DFT results

| compound | space group | case | theory | result |
|---|---|---|---|---|
| SnZrHf$_{2}$S$_{8}$ | No. 1 | at p = 1.5 GPa | SCAN | calculated direct band gap 1.001 eV |
| Mo$_{2}$TiWSe$_{8}$ | No. 44 | - | rev-vdW-DF2 | density of states N(E) averaged over approximately E$_{F}$ ± 0.4 eV 0.364 states/eV per atom |